Ca$_{2}$PdF$_{6}$ (Cmce) / r2SCAN meta-GGA / C$_{v}$(50 K) 29.7 J/(mol K) / C$_{v}$(100 K) 92.7 J/(mol K) / C$_{v}$(200 K) 165.6 J/(mol K) / C$_{v}$(298 K) 193.5 J/(mol K) / C$_{v}$(600 K) 216.0 J/(mol K) / C$_{v}$(1000 K) 221.4 J/(mol K)